First-principles data

## tetragonal SrAu₂Al₂ (I4/mmm, tetragonal)
DFT-r2SCAN results
rigidity modulus: 20.7 GPa
Young's modulus: 56.8 GPa
Poisson's ratio (μ): 0.37
ρ_calc: 8.17 g/cm^3
bulk modulus of elasticity: 72.6 GPa
universal anisotropy index (5G_V/GR + KV/KR − 6): 0.86

## monoclinic SrPt₄As₆ (C2/c, monoclinic), Si_As defect (site 2 of 3), 1 in every 24 substituted
DFT-r2SCAN results
substitution energy: 0.62 eV